We ran DFT-r2SCAN on barium orthothiosilicate (Ba₂SiS₄) [Ama2, no. 40] and found that its lowest q = 0 optical phonon frequency ν_opt (minus sign if imaginary) is 37.29 cm^-1. We ran DFT-PBEsol on Hf₂Nb₃TiC₆ [C2/m, no. 12] and found that its lowest q = 0 optical phonon frequency ν_opt (minus sign if imaginary) is 132.7 cm^-1. We ran DFT-PBEsol on In6GaP3As4 [R3m] and found that its lowest q = 0 optical phonon frequency ν_opt (minus sign if imaginary) is 26.81 cm^-1. We ran DFT-r2SCAN on Zr2S [P63/mmc] (+1.5% uniaxial strain along [0001]) and found that its lowest q = 0 optical phonon frequency ν_opt (minus sign if imaginary) is 83.24 cm^-1. We ran DFT-PBEsol on Sr4TiSnO8 [C2/m] and found that its lowest q = 0 optical phonon frequency ν_opt (minus sign if imaginary) is 59.21 cm^-1, its direction-averaged optical dielectric constant is 4.391 and its direction-averaged n(0) is 2.095. When AgInSnO₄ [I-4, no. 82] is calculated with r2SCAN+D3(BJ) (remark: doubtful: it relaxed to a cell whose proportions differ from the given one's by over 8%), the lowest q = 0 optical phonon frequency ν_opt (minus sign if imaginary) is 45.96 cm^-1, the direction-averaged optical dielectric constant is 4.300 and the direction-averaged n(0) is 2.074. We ran DFT-r2SCAN on BaSiTe₃ [P-1, no. 2] and found that its lowest q = 0 optical phonon frequency ν_opt (minus sign if imaginary) is 36.15 cm^-1, its direction-averaged optical dielectric constant is 7.016 and its direction-averaged n(0) is 2.649. We ran DFT-r2SCAN on LaBiGa₂O₆ [R3, no. 146] and found that its lowest q = 0 optical phonon frequency ν_opt (minus sign if imaginary) is 90.37 cm^-1. We ran DFT-HSE06 on MgIrSb [F-43m] and found that its lowest q = 0 optical phonon frequency ν_opt (minus sign if imaginary) is 149.3 cm^-1. When Zn₄RhNi [I4/mmm, no. 139] is calculated with DFT-HSE06, the lowest q = 0 optical phonon frequency ν_opt (minus sign if imaginary) is 46.69 cm^-1. We ran DFT-PBEsol on InGa₅BSb₇ [R3m, no. 160] and found that its lowest q = 0 optical phonon frequency ν_opt (minus sign if imaginary) is 24.89 cm^-1. When Ge5Si3 [R3m] (+2.4% uniaxial strain along [11-20]) is calculated with GFN1-xTB (tight binding), the lowest q = 0 optical phonon frequency ν_opt (minus sign if imaginary) is 48.35 cm^-1.